Calculated properties

DFT-r2SCAN run on Ru2MnZr (P4/mmm) finished: ε2 at 3 eV excluding the intraband (Drude) term = 23, ε2 at 5 eV excluding the intraband (Drude) term = 13
DFT-r2SCAN run on Al14V (P4_2/mnm) finished: ε2 at 3 eV excluding the intraband (Drude) term = 19, ε2 at 5 eV excluding the intraband (Drude) term = 3.3
DFT-r2SCAN run on RuIr6Cu (P4/mmm) finished: ε2 at 0.5 eV excluding the intraband (Drude) term = 181, ε2 at 0.75 eV excluding the intraband (Drude) term = 105, ε2 at 1 eV excluding the intraband (Drude) term = 100, ε2 at 1.25 eV excluding the intraband (Drude) term = 100, ε2 at 1.5 eV excluding the intraband (Drude) term = 69, ε2 at 2 eV excluding the intraband (Drude) term = 38
DFT-r2SCAN run on CrRh2Zn (P4/mmm) finished: ε2 at 3 eV excluding the intraband (Drude) term = 18, ε2 at 5 eV excluding the intraband (Drude) term = 7.1
DFT-r2SCAN run on Rh2MnY (Fm-3m) finished: ε2 at 0.5 eV excluding the intraband (Drude) term = 23, ε2 at 0.75 eV excluding the intraband (Drude) term = 38, ε2 at 1 eV excluding the intraband (Drude) term = 34, ε2 at 1.25 eV excluding the intraband (Drude) term = 28, ε2 at 1.5 eV excluding the intraband (Drude) term = 30, ε2 at 2 eV excluding the intraband (Drude) term = 18
DFT-r2SCAN run on Ag6ScSi2 (P4/mmm) finished: ε2 at 0.5 eV excluding the intraband (Drude) term = 78, ε2 at 0.75 eV excluding the intraband (Drude) term = 56, ε2 at 1 eV excluding the intraband (Drude) term = 35, ε2 at 1.25 eV excluding the intraband (Drude) term = 22, ε2 at 1.5 eV excluding the intraband (Drude) term = 17, ε2 at 2 eV excluding the intraband (Drude) term = 12
r²SCAN+U run on Cr2ScCaO8 (I-4m2) finished: ε2 at 0.5 eV excluding the intraband (Drude) term = 0.77, ε2 at 0.75 eV excluding the intraband (Drude) term = 2.6, ε2 at 1 eV excluding the intraband (Drude) term = 0.09, ε2 at 1.25 eV excluding the intraband (Drude) term = 0.00, ε2 at 1.5 eV excluding the intraband (Drude) term = 0.06, ε2 at 2 eV excluding the intraband (Drude) term = 0.34
DFT-r2SCAN run on Fe2SrC2 (I4/mmm) finished: ε2 at 0.5 eV excluding the intraband (Drude) term = 26, ε2 at 0.75 eV excluding the intraband (Drude) term = 41, ε2 at 1 eV excluding the intraband (Drude) term = 26, ε2 at 1.25 eV excluding the intraband (Drude) term = 22, ε2 at 1.5 eV excluding the intraband (Drude) term = 17, ε2 at 2 eV excluding the intraband (Drude) term = 13
DFT-r2SCAN run on Au2Ca3Si4 (C2/m) finished: ε2 at 3 eV excluding the intraband (Drude) term = 11, ε2 at 5 eV excluding the intraband (Drude) term = 6.9
DFT-r2SCAN run on Ti6As2O (C2/m) finished: ε2 at 3 eV excluding the intraband (Drude) term = 13, ε2 at 5 eV excluding the intraband (Drude) term = 8.1
DFT-r2SCAN run on Al2Zn2Au7 (Imm2) finished: ε2 at 3 eV excluding the intraband (Drude) term = 7.7, ε2 at 5 eV excluding the intraband (Drude) term = 4.0
DFT-r2SCAN run on AlGaPt4Y2 (P-3m1) finished: ε2 at 0.5 eV excluding the intraband (Drude) term = 70, ε2 at 0.75 eV excluding the intraband (Drude) term = 54, ε2 at 1 eV excluding the intraband (Drude) term = 33, ε2 at 1.25 eV excluding the intraband (Drude) term = 22, ε2 at 1.5 eV excluding the intraband (Drude) term = 19, ε2 at 2 eV excluding the intraband (Drude) term = 11
r²SCAN+rVV10 run on NbTi3S8 (R-3m) finished: ε2 at 0.5 eV excluding the intraband (Drude) term = 2.6, ε2 at 0.75 eV excluding the intraband (Drude) term = 6.1, ε2 at 1 eV excluding the intraband (Drude) term = 7.2, ε2 at 1.25 eV excluding the intraband (Drude) term = 7.5, ε2 at 1.5 eV excluding the intraband (Drude) term = 9.3, ε2 at 2 eV excluding the intraband (Drude) term = 13
DFT-r2SCAN run on Mg6Ga2Al (C2/m) finished: ε2 at 3 eV excluding the intraband (Drude) term = 6.1, ε2 at 5 eV excluding the intraband (Drude) term = 1.2
DFT-r2SCAN run on Ga2Ni3Y (Cmmm) finished: ε2 at 3 eV excluding the intraband (Drude) term = 9.1, ε2 at 5 eV excluding the intraband (Drude) term = 7.4
DFT-r2SCAN run on Au3LaSi (I4mm) finished: ε2 at 3 eV excluding the intraband (Drude) term = 7.4, ε2 at 5 eV excluding the intraband (Drude) term = 7.9
DFT-r2SCAN run on PtNiMo (Imm2) finished: ε2 at 0.5 eV excluding the intraband (Drude) term = 59, ε2 at 0.75 eV excluding the intraband (Drude) term = 53, ε2 at 1 eV excluding the intraband (Drude) term = 50, ε2 at 1.25 eV excluding the intraband (Drude) term = 39, ε2 at 1.5 eV excluding the intraband (Drude) term = 39, ε2 at 2 eV excluding the intraband (Drude) term = 36
DFT-r2SCAN run on NiCu3S4 (I-42m) finished: ε2 at 0.5 eV excluding the intraband (Drude) term = 51, ε2 at 0.75 eV excluding the intraband (Drude) term = 48, ε2 at 1 eV excluding the intraband (Drude) term = 27, ε2 at 1.25 eV excluding the intraband (Drude) term = 12, ε2 at 1.5 eV excluding the intraband (Drude) term = 5.8, ε2 at 2 eV excluding the intraband (Drude) term = 2.3
DFT-r2SCAN run on Sc2ZnSb (Amm2) finished: ε2 at 3 eV excluding the intraband (Drude) term = 12, ε2 at 5 eV excluding the intraband (Drude) term = 11
DFT-r2SCAN run on Sc6Co2Ge (Immm) finished: ε2 at 3 eV excluding the intraband (Drude) term = 14, ε2 at 5 eV excluding the intraband (Drude) term = 8.2
DFT-r2SCAN run on Mo2Ti2C3 (C2/m) finished: ε2 at 0.5 eV excluding the intraband (Drude) term = 62, ε2 at 0.75 eV excluding the intraband (Drude) term = 37, ε2 at 1 eV excluding the intraband (Drude) term = 30, ε2 at 1.25 eV excluding the intraband (Drude) term = 28, ε2 at 1.5 eV excluding the intraband (Drude) term = 27, ε2 at 2 eV excluding the intraband (Drude) term = 23
DFT-r2SCAN run on CuAgIn (Ima2) finished: ε2 at 3 eV excluding the intraband (Drude) term = 7.4, ε2 at 5 eV excluding the intraband (Drude) term = 3.8
DFT-r2SCAN run on Sn2Pt4Ba (I4/mcm) finished: ε2 at 0.5 eV excluding the intraband (Drude) term = 35, ε2 at 0.75 eV excluding the intraband (Drude) term = 32, ε2 at 1 eV excluding the intraband (Drude) term = 30, ε2 at 1.25 eV excluding the intraband (Drude) term = 17, ε2 at 1.5 eV excluding the intraband (Drude) term = 13, ε2 at 2 eV excluding the intraband (Drude) term = 13
DFT-r2SCAN run on In2ZnLa8 (C2/m) finished: ε2 at 3 eV excluding the intraband (Drude) term = 9.9, ε2 at 5 eV excluding the intraband (Drude) term = 4.6